First-principles data

r2SCAN+rVV10 run on Rb6I5 (C2/m) finished: isochoric molar heat capacity at 50 K = 214 J/(mol K), isochoric molar heat capacity at 100 K = 257 J/(mol K), isochoric molar heat capacity at 200 K = 270 J/(mol K), isochoric molar heat capacity at 298 K = 273 J/(mol K), isochoric molar heat capacity at 600 K = 274 J/(mol K), isochoric molar heat capacity at 1000 K = 274 J/(mol K)
r²SCAN run on NbRhGe (F-43m) finished: isochoric molar heat capacity at 50 K = 13.2 J/(mol K), isochoric molar heat capacity at 100 K = 41.4 J/(mol K), isochoric molar heat capacity at 200 K = 63.3 J/(mol K), isochoric molar heat capacity at 298 K = 69.3 J/(mol K), isochoric molar heat capacity at 600 K = 73.5 J/(mol K), isochoric molar heat capacity at 1000 K = 74.4 J/(mol K)
r²SCAN run on InGa3O6 (P-1) finished: isochoric molar heat capacity at 50 K = 24 J/(mol K), isochoric molar heat capacity at 100 K = 73 J/(mol K), isochoric molar heat capacity at 200 K = 145 J/(mol K), isochoric molar heat capacity at 298 K = 186 J/(mol K), isochoric molar heat capacity at 600 K = 229 J/(mol K), isochoric molar heat capacity at 1000 K = 242 J/(mol K)
r²SCAN run on pseudowollastonite-type barium germanate (BaGeO3) (C2/c, #15) finished: isochoric molar heat capacity at 50 K = 25.0 J/(mol K), isochoric molar heat capacity at 100 K = 53.0 J/(mol K), isochoric molar heat capacity at 200 K = 82.5 J/(mol K), isochoric molar heat capacity at 298 K = 97.5 J/(mol K), isochoric molar heat capacity at 600 K = 115.5 J/(mol K), isochoric molar heat capacity at 1000 K = 121.0 J/(mol K)
r2SCAN+U run on Li3CrO4 (P212121) finished: isochoric molar heat capacity at 50 K = 13.6 J/(mol K), isochoric molar heat capacity at 100 K = 47.2 J/(mol K), isochoric molar heat capacity at 200 K = 108.0 J/(mol K), isochoric molar heat capacity at 298 K = 143.2 J/(mol K), isochoric molar heat capacity at 600 K = 180.8 J/(mol K), isochoric molar heat capacity at 1000 K = 192.0 J/(mol K)
r²SCAN run on monoclinic sodium disilicate (Na2Si2O5) (P21/c, #14) finished: isochoric molar heat capacity at 50 K = 20.7 J/(mol K), isochoric molar heat capacity at 100 K = 64.8 J/(mol K), isochoric molar heat capacity at 200 K = 120.6 J/(mol K), isochoric molar heat capacity at 298 K = 153.0 J/(mol K), isochoric molar heat capacity at 600 K = 197.1 J/(mol K), isochoric molar heat capacity at 1000 K = 213.3 J/(mol K) [experiment: Na2Si2O5 (phase not stated): heat capacity 156.5 J/(mol K) (298 K)]
r2SCAN+rVV10 run on triclinic C12H8MnN10 (P-1, #2) finished: isochoric molar heat capacity at 50 K = 99 J/(mol K), isochoric molar heat capacity at 100 K = 183 J/(mol K), isochoric molar heat capacity at 200 K = 276 J/(mol K), isochoric molar heat capacity at 298 K = 350 J/(mol K), isochoric molar heat capacity at 600 K = 524 J/(mol K), isochoric molar heat capacity at 1000 K = 632 J/(mol K)
r²SCAN run on orthorhombic aluminium vanadate (AlVO4) (Cmcm, #63) finished: isochoric molar heat capacity at 50 K = 6.0 J/(mol K), isochoric molar heat capacity at 100 K = 28.8 J/(mol K), isochoric molar heat capacity at 200 K = 74.4 J/(mol K), isochoric molar heat capacity at 298 K = 100.8 J/(mol K), isochoric molar heat capacity at 600 K = 132.6 J/(mol K), isochoric molar heat capacity at 1000 K = 142.8 J/(mol K)
r²SCAN run on Li3BN2 (P21/c) finished: isochoric molar heat capacity at 50 K = 6.0 J/(mol K), isochoric molar heat capacity at 100 K = 28.2 J/(mol K), isochoric molar heat capacity at 200 K = 74.4 J/(mol K), isochoric molar heat capacity at 298 K = 100.2 J/(mol K), isochoric molar heat capacity at 600 K = 129.6 J/(mol K), isochoric molar heat capacity at 1000 K = 141.0 J/(mol K)
r2SCAN+U run on monoclinic CuCr(PO4)2 (P21/m, #11) finished: isochoric molar heat capacity at 50 K = 17 J/(mol K), isochoric molar heat capacity at 100 K = 66 J/(mol K), isochoric molar heat capacity at 200 K = 146 J/(mol K), isochoric molar heat capacity at 298 K = 196 J/(mol K), isochoric molar heat capacity at 600 K = 260 J/(mol K), isochoric molar heat capacity at 1000 K = 283 J/(mol K)
r2SCAN+rVV10 run on rhombohedral ordered Sr0.5Ca0.5Se (R-3m, #166) finished: isochoric molar heat capacity at 50 K = 17.6 J/(mol K), isochoric molar heat capacity at 100 K = 36.2 J/(mol K), isochoric molar heat capacity at 200 K = 45.8 J/(mol K), isochoric molar heat capacity at 298 K = 48.0 J/(mol K), isochoric molar heat capacity at 600 K = 49.4 J/(mol K), isochoric molar heat capacity at 1000 K = 49.8 J/(mol K)
r2SCAN+rVV10 run on hydrophilite (calcium chloride) (CaCl2) finished: isochoric molar heat capacity at 50 K = 24.9 J/(mol K), isochoric molar heat capacity at 100 K = 48.6 J/(mol K), isochoric molar heat capacity at 200 K = 65.7 J/(mol K), isochoric molar heat capacity at 298 K = 70.5 J/(mol K), isochoric molar heat capacity at 600 K = 73.8 J/(mol K), isochoric molar heat capacity at 1000 K = 74.4 J/(mol K) [experiment: heat capacity 76.26 J/(mol K) (296 to 372 K, solidified from melt)]
r2SCAN+rVV10 run on orthorhombic BaSn2S5 (Pccn, #56) finished: isochoric molar heat capacity at 50 K = 58.4 J/(mol K), isochoric molar heat capacity at 100 K = 115.2 J/(mol K), isochoric molar heat capacity at 200 K = 166.4 J/(mol K), isochoric molar heat capacity at 298 K = 183.2 J/(mol K), isochoric molar heat capacity at 600 K = 195.2 J/(mol K), isochoric molar heat capacity at 1000 K = 197.6 J/(mol K)
r²SCAN run on tetragonal Ag2PdF4 (I4/mmm, #139) finished: isochoric molar heat capacity at 50 K = 63.7 J/(mol K), isochoric molar heat capacity at 100 K = 105.0 J/(mol K), isochoric molar heat capacity at 200 K = 142.1 J/(mol K), isochoric molar heat capacity at 298 K = 156.8 J/(mol K), isochoric molar heat capacity at 600 K = 169.4 J/(mol K), isochoric molar heat capacity at 1000 K = 172.9 J/(mol K)
r²SCAN run on orthorhombic BiCuZrS4 (Imma, #74) finished: isochoric molar heat capacity at 50 K = 50.4 J/(mol K), isochoric molar heat capacity at 100 K = 104.3 J/(mol K), isochoric molar heat capacity at 200 K = 149.1 J/(mol K), isochoric molar heat capacity at 298 K = 161.7 J/(mol K), isochoric molar heat capacity at 600 K = 171.5 J/(mol K), isochoric molar heat capacity at 1000 K = 173.6 J/(mol K)
r²SCAN run on triclinic YZr5O12 (P1, #1) finished: isochoric molar heat capacity at 50 K = 41 J/(mol K), isochoric molar heat capacity at 100 K = 131 J/(mol K), isochoric molar heat capacity at 200 K = 272 J/(mol K), isochoric molar heat capacity at 298 K = 346 J/(mol K), isochoric molar heat capacity at 600 K = 418 J/(mol K), isochoric molar heat capacity at 1000 K = 437 J/(mol K)